{"formula": "C6H11N3O3", "sg": "No. 4", "xc": "r2SCAN+rVV10", "elastic modulus c44 [GPa]": 4.5, "elastic modulus c55 [GPa]": 7.2, "elastic modulus c66 [GPa]": 5.5, "elastic modulus c15 [GPa]": -5.0, "elastic modulus c25 [GPa]": -0.2, "elastic modulus c35 [GPa]": -6.1}
{"formula": "La3YSb2", "sg": "No. 71", "xc": "r2SCAN+rVV10", "elastic modulus c11 [GPa]": 80.1, "elastic modulus c12 [GPa]": 42.8, "elastic modulus c13 [GPa]": 30.5, "elastic modulus c22 [GPa]": 87.8, "elastic modulus c23 [GPa]": 44.5, "elastic modulus c33 [GPa]": 110}
{"formula": "Hf2NiAsP", "sg": "No. 194", "xc": "r²SCAN", "elastic modulus c11 [GPa]": 294, "elastic modulus c12 [GPa]": 144, "elastic modulus c13 [GPa]": 112, "elastic modulus c33 [GPa]": 201, "elastic modulus c44 [GPa]": 98.1}
{"formula": "AgZn2Al3", "sg": "No. 36", "xc": "r²SCAN", "elastic modulus c11 [GPa]": 166, "elastic modulus c12 [GPa]": 46.0, "elastic modulus c13 [GPa]": 43.9, "elastic modulus c22 [GPa]": 138, "elastic modulus c23 [GPa]": 70.7, "elastic modulus c33 [GPa]": 122}
{"formula": "CaCuW2O8", "sg": "No. 2", "xc": "r²SCAN", "elastic modulus c45 [GPa]": -4.8, "elastic modulus c46 [GPa]": -11.9, "elastic modulus c56 [GPa]": -12.2}
{"formula": "BaYAgSeS2", "sg": "No. 63", "xc": "r2SCAN+rVV10", "remark": "elastically unstable", "elastic modulus c44 [GPa]": -4.1, "elastic modulus c55 [GPa]": 28.6, "elastic modulus c66 [GPa]": 41.4}
{"formula": "Sr2MgH6", "sg": "No. 164", "xc": "r²SCAN", "elastic modulus c11 [GPa]": 100, "elastic modulus c12 [GPa]": 14.7, "elastic modulus c13 [GPa]": 24.5, "elastic modulus c33 [GPa]": 93.4, "elastic modulus c44 [GPa]": 40.7, "elastic modulus c14 [GPa]": -8.2}
{"formula": "La8Ge5Si", "sg": "I-4", "xc": "r²SCAN", "elastic modulus c16 [GPa]": 0.0}
{"formula": "NaEr(SO4)2", "sg": "No. 11", "xc": "r²SCAN", "elastic modulus c46 [GPa]": 12.5}
{"formula": "Ba2SiS8O28", "sg": "No. 14", "xc": "r²SCAN", "elastic modulus c44 [GPa]": 13.0, "elastic modulus c55 [GPa]": 11.8, "elastic modulus c66 [GPa]": 6.9, "elastic modulus c15 [GPa]": -1.6, "elastic modulus c25 [GPa]": -2.0, "elastic modulus c35 [GPa]": -2.0}
{"formula": "CaLaCrTaO6", "sg": "No. 7", "xc": "r2SCAN+U", "elastic modulus c44 [GPa]": 69.0, "elastic modulus c55 [GPa]": 58.2, "elastic modulus c66 [GPa]": 86.5, "elastic modulus c15 [GPa]": -17.0, "elastic modulus c25 [GPa]": -10.6, "elastic modulus c35 [GPa]": 5.1}
{"formula": "iron chlorine boracite (Fe3B7O13Cl)", "sg": "No. 161", "xc": "r2SCAN+U", "elastic modulus c11 [GPa]": 284, "elastic modulus c12 [GPa]": 94.7, "elastic modulus c13 [GPa]": 85.2, "elastic modulus c33 [GPa]": 228, "elastic modulus c44 [GPa]": 85.9, "elastic modulus c14 [GPa]": -11.6}
{"formula": "LaBiSe3", "sg": "No. 11", "xc": "r2SCAN+rVV10", "elastic modulus c44 [GPa]": 20.9, "elastic modulus c55 [GPa]": 13.0, "elastic modulus c66 [GPa]": 39.4, "elastic modulus c15 [GPa]": -6.3, "elastic modulus c25 [GPa]": -1.8, "elastic modulus c35 [GPa]": -8.3}
{"formula": "scandium iodate (Sc(IO3)3)", "sg": "No. 148", "xc": "r2SCAN+rVV10", "elastic modulus c11 [GPa]": 91.5, "elastic modulus c12 [GPa]": 30.8, "elastic modulus c13 [GPa]": 22.4, "elastic modulus c33 [GPa]": 56.0, "elastic modulus c44 [GPa]": 21.2, "elastic modulus c14 [GPa]": -2.1}
{"formula": "Ca2NiN2", "sg": "I4/mmm", "xc": "r²SCAN", "elastic modulus c11 [GPa]": 161, "elastic modulus c12 [GPa]": 50.0, "elastic modulus c13 [GPa]": 46.7, "elastic modulus c33 [GPa]": 233, "elastic modulus c44 [GPa]": 38.2, "elastic modulus c66 [GPa]": 66.7}
{"formula": "SrCa8Ir2", "sg": "No. 12", "xc": "r²SCAN", "elastic modulus c46 [GPa]": -3.6}
{"formula": "ScTaS4", "sg": "No. 12", "xc": "r2SCAN+rVV10", "elastic modulus c46 [GPa]": -18.5}
{"formula": "YScRh4", "sg": "No. 216", "xc": "r²SCAN", "elastic modulus c11 [GPa]": 245, "elastic modulus c12 [GPa]": 143, "elastic modulus c44 [GPa]": 87.0}
{"formula": "Y2Cu2Al3", "sg": "C2/m", "xc": "r²SCAN", "elastic modulus c46 [GPa]": -6.0}
{"formula": "Ca2CuAlO5", "sg": "No. 46", "xc": "r²SCAN", "elastic modulus c11 [GPa]": 199, "elastic modulus c12 [GPa]": 117, "elastic modulus c13 [GPa]": 93.4, "elastic modulus c22 [GPa]": 246, "elastic modulus c23 [GPa]": 90.6, "elastic modulus c33 [GPa]": 229}
{"formula": "GaSe2", "sg": "No. 2", "xc": "r2SCAN+rVV10", "elastic modulus c45 [GPa]": 0.4, "elastic modulus c46 [GPa]": -2.2, "elastic modulus c56 [GPa]": 1.1}
{"formula": "Fe3Pt5", "sg": "No. 65", "xc": "r²SCAN", "elastic modulus c11 [GPa]": 327, "elastic modulus c12 [GPa]": 177, "elastic modulus c13 [GPa]": 179, "elastic modulus c22 [GPa]": 326, "elastic modulus c23 [GPa]": 197, "elastic modulus c33 [GPa]": 312}
{"formula": "TmMoO4Br", "sg": "No. 2", "xc": "r²SCAN", "elastic modulus c44 [GPa]": 16.8, "elastic modulus c55 [GPa]": 29.0, "elastic modulus c66 [GPa]": 19.8, "elastic modulus c14 [GPa]": -0.2, "elastic modulus c15 [GPa]": 5.5, "elastic modulus c16 [GPa]": 4.9}
{"formula": "LaOS", "sg": "No. 64", "xc": "r²SCAN", "elastic modulus c44 [GPa]": 64.6, "elastic modulus c55 [GPa]": 30.0, "elastic modulus c66 [GPa]": 29.4}